DFT results

* CaYRu2Si4 [Pm]: r²SCAN compression modulus 127 GPa
* (110)-oriented monoclinic Cu2 O4 Sc1 surface [No. 15], top layer a half layer of Cu, then ScO: r²SCAN surface formation energy 1.84 J/m^2
* orthorhombic Cu1 Zn3 [No. 25]: r²SCAN formation enthalpy -0.07 eV per atom [observed: Cu1 Zn3 (phase not stated): formation enthalpy -33.5 kJ/mol, or -0.0867 eV/atom (298 K)]
* rhombohedral ordered Mg<sub>0.5</sub>Zn<sub>0.5</sub>Te [No. 160]: r2SCAN+rVV10 computed min. direct gap 1.88 eV, bandgap calculated with spin–orbit coupling (SOC) 1.62 eV